DFT results

YAu2 (space group Cmcm) / DFT (r2SCAN) / free-carrier plasma frequency 4.57 eV / rms electron group velocity at E_F 5.74 ×10⁵ m/s / ρ·λ 15.6 ×10⁻¹⁶ Ω m² / minimum plasma frequency 3.65 eV / ħω_p (max) 5.27 eV / ρλ along the most favorable axis 12.6 ×10⁻¹⁶ Ω m²
Sr6V9O2S22 (space group P-1) / DFT (r2SCAN) / enthalpy of formation -1.64 eV atom⁻¹